Computed values

- monoclinic GeSSe [P2₁/c]: BSE on r²SCAN linear dichroism at the S 1s absorption edge 0.46 Mb, BSE core-exciton binding energy of the first S K-edge peak 0.9 eV